MgZr2CF4 (P-3m1) by r2SCAN+rVV10 => volume of the conventional unit cell 101.2 Å³, number of formula units Z 1
LiCl (P63/mmc) by SCAN => volume of the conventional unit cell 70.70 Å³, number of atoms in the cell 4, volume per atom 17.67 Å³
MgCdSnSe3 (Cm) by hybrid DFT (HSE06) => volume of the conventional unit cell (12 atoms) 284.1 Å³
ZrOF2·6H2O (P2/m) by r2SCAN+rVV10 => volume of the conventional unit cell (Z = 1) 199.8 Å³, volume per atom 9.080 Å³
IrPd3Al4 (P4/mmm) by DFT (r2SCAN) => volume of the conventional unit cell (8 atoms) 112.0 Å³
MnGaAl2 (P42/mnm) by DFT (r2SCAN) => volume of the conventional unit cell (Z = 4) 260.2 Å³, volume per atom 16.26 Å³
LiMg2Ga2 (P4/m) by DFT (r2SCAN) => volume of the conventional unit cell 179.5 Å³, number of atoms in the cell 10, volume per atom 17.95 Å³
PtPd2 (Cmmm) by DFT (PBE) => volume of the conventional unit cell 184.2 Å³, number of formula units Z 4